Computed values

crystal	space group	case	theory	result	measured
HfS2	I41/amd	-	DFT-r2SCAN	Fröhlich coupling α of the electrons 1.00; binding of the electrons' large polaron 37.2 meV; Fröhlich coupling α of the holes 1.71; binding of the holes' large polaron 64.6 meV; mean energy of the longitudinal polar phonons 37 meV; electronic permittivity behind the polarons 8.25	-
ordered Sn0.5Ge0.5O2	Cmmm	-	DFT-r2SCAN	volume 10.7 Å³/atom	-
3R-MoS2	R3m	sheet, 2 layers	PBE+D3(BJ)	cleavage energy 0.55 J/m2	-
Cs-Au compound CsAu	Pm-3m	-	r2SCAN+rVV10	density 7.45 g/cm³; energy above competing phases -15 meV/atom; cohesive energy 2.61 eV/atom	density 7.065 g/cm³ (CsCl type)
SbSeOF7	Cm	-	DFT-r2SCAN	calculated band gap 5.47 eV	-
cesium platinum sulfide (Cs6PtS2)	P-3m1	-	r2SCAN+rVV10	volume 43.4 Å³/atom	-
Tc5Pt4B3	P3m1	-	time-dependent LDA	main peak of electron energy loss by TDDFT 29.0 eV	-
Mg2SnVO6	P1	-	r2SCAN+U	volume 10.7 Å³/atom	-